Simulation summary

1T-HfS2 (P-3m1)
functional: r²SCAN+rVV10
binding energy of a hydrogen-like donor: 43.8 meV
orbital radius of a hydrogen-like donor: 8.4 Å
static permittivity that screens a point charge: 20.4